Computed values

r2SCAN predicts that K4Cd2PbSn (Amm2) has an average atomic basin volume of potassium from Bader analysis of 26.6 Å^3, an average atomic basin volume of cadmium from Bader analysis of 41.0 Å^3, an average atomic basin volume of lead from Bader analysis of 59.5 Å^3 and an average atomic basin volume of tin from Bader analysis of 58.6 Å^3.